DFT results

crystal & symmetry & case & method & result \\
\hline
KGdTe$_{4}$ & P4/nbm & at T = 600 K & r²SCAN+rVV10 & third-order force as a percentage of the second-order force for classical thermal displacements 30; percent 4-phonon contribution to τ⁻¹ of heat-carrying phonons 10; percentage of κ$_{lat}$ carried by phonon coherences 17 \\
Mg$_{5}$Au$_{6}$Ge & Cmmm & - & r2SCAN meta-GGA & DOS at the Fermi level 0.29 per eV per atom \\